Computed values

hexagonal YPd<sub>4</sub>Ga<sub>6</sub> (P-6m2) by r2SCAN → resistivity times mean free path along worst axis 18.2 ×10⁻¹⁶ Ω m²
Sr2CuAu2 (Immm) by r2SCAN → resistivity times mean free path along worst axis 26.3 ×10⁻¹⁶ Ω m²
TiMo2Ga (Ama2) by r2SCAN → resistivity times mean free path along worst axis 16.2 ×10⁻¹⁶ Ω m²
monoclinic Ti<sub>8</sub>CuSb<sub>2</sub> (C2/m) by r2SCAN → resistivity times mean free path along worst axis 45.5 ×10⁻¹⁶ Ω m²
hexagonal ScGaAl (P6<sub>3</sub>/mmc) by r2SCAN → resistivity times mean free path along worst axis 20.5 ×10⁻¹⁶ Ω m²
tetragonal BaZn<sub>2</sub>GaSn (I4mm) by r2SCAN → resistivity times mean free path along worst axis 21.2 ×10⁻¹⁶ Ω m²
trigonal Ti<sub>4</sub>Co<sub>2</sub>Pt<sub>3</sub> (P-3m1) by r2SCAN → resistivity times mean free path along worst axis 36.3 ×10⁻¹⁶ Ω m², spin polarisation of current 34 %
SrLa3Ir8 (R3m) by r2SCAN → resistivity times mean free path along worst axis 21.5 ×10⁻¹⁶ Ω m²
orthorhombic MnIr<sub>3</sub> (Pmm2) by r2SCAN → resistivity times mean free path along worst axis 15.2 ×10⁻¹⁶ Ω m²
LaIr2Ga3 (Cmcm) by r2SCAN → resistivity times mean free path along worst axis 20.7 ×10⁻¹⁶ Ω m²
monoclinic Ca<sub>3</sub>Pd<sub>2</sub>Au<sub>4</sub> (C2/m) by r2SCAN → resistivity times mean free path along worst axis 33.7 ×10⁻¹⁶ Ω m²
Co2ZnB (C2/m) by r2SCAN → resistivity times mean free path along worst axis 31.3 ×10⁻¹⁶ Ω m²
orthorhombic Y<sub>2</sub>NiGe<sub>4</sub> (Amm2) by r2SCAN → resistivity times mean free path along worst axis 34.8 ×10⁻¹⁶ Ω m²
BaAgN (C2/m) by r2SCAN+rVV10 → resistivity times mean free path along worst axis 45.0 ×10⁻¹⁶ Ω m²
NiRh5Ga4 (P4/mmm) by r2SCAN → resistivity times mean free path along worst axis 30.9 ×10⁻¹⁶ Ω m², spin polarisation of current 39 %
Sc4Ti2N3S3 (C2/c) by r2SCAN → resistivity times mean free path along worst axis 121 ×10⁻¹⁶ Ω m²
hexagonal Sc<sub>2</sub>RuZn<sub>3</sub> (P6<sub>3</sub>/mmc) by r2SCAN → resistivity times mean free path along worst axis 14.2 ×10⁻¹⁶ Ω m²
tetragonal La<sub>2</sub>Ni<sub>3</sub>AgSn<sub>4</sub> (P-4m2) by r2SCAN → resistivity times mean free path along worst axis 21.1 ×10⁻¹⁶ Ω m²
Sr2Au15Sn2 (R-3m) by r2SCAN → resistivity times mean free path along worst axis 24.5 ×10⁻¹⁶ Ω m²
monoclinic MgPd<sub>4</sub>Cu (C2/m) by r2SCAN → resistivity times mean free path along worst axis 13.0 ×10⁻¹⁶ Ω m²
orthorhombic Pt<sub>7</sub>InB<sub>2</sub> (C222) by r2SCAN → resistivity times mean free path along worst axis 24.5 ×10⁻¹⁶ Ω m²
tetragonal Hf<sub>2</sub>FeCoIr<sub>2</sub>Al<sub>2</sub> (P-4m2) by r2SCAN → resistivity times mean free path along worst axis 42.3 ×10⁻¹⁶ Ω m²
rhombohedral La<sub>8</sub>P<sub>3</sub>OS<sub>4</sub> (R-3m) by r2SCAN+rVV10 → resistivity times mean free path along worst axis 24.5 ×10⁻¹⁶ Ω m²
hexagonal Sr<sub>6</sub>PtSb<sub>2</sub> (P-62m) by r2SCAN+rVV10 → resistivity times mean free path along worst axis 396 ×10⁻¹⁶ Ω m², spin polarisation of current 8 %
monoclinic SrCaN (P2<sub>1</sub>/m) by r2SCAN+rVV10 → resistivity times mean free path along worst axis 290 ×10⁻¹⁶ Ω m²
hexagonal HoPtSn (P-62m) by r2SCAN → resistivity times mean free path along worst axis 48.4 ×10⁻¹⁶ Ω m²
monoclinic InBi<sub>2</sub> (P2<sub>1</sub>/m) by r2SCAN+rVV10 → resistivity times mean free path along worst axis 38.9 ×10⁻¹⁶ Ω m²
monoclinic Ni<sub>6</sub>Ir<sub>2</sub>Si (C2/m) by r2SCAN → resistivity times mean free path along worst axis 13.3 ×10⁻¹⁶ Ω m², spin polarisation of current 42 %
Zr4CON2 (P2/m) by r2SCAN → resistivity times mean free path along worst axis 20.3 ×10⁻¹⁶ Ω m²
hexagonal Sc<sub>2</sub>Ni<sub>4</sub>P<sub>3</sub> (P-62m) by r2SCAN → resistivity times mean free path along worst axis 111 ×10⁻¹⁶ Ω m²
TaRh2Pt6 (P42/mnm) by r2SCAN → resistivity times mean free path along worst axis 10.2 ×10⁻¹⁶ Ω m²
Zr2Pd8Si (Immm) by r2SCAN → resistivity times mean free path along worst axis 52.1 ×10⁻¹⁶ Ω m²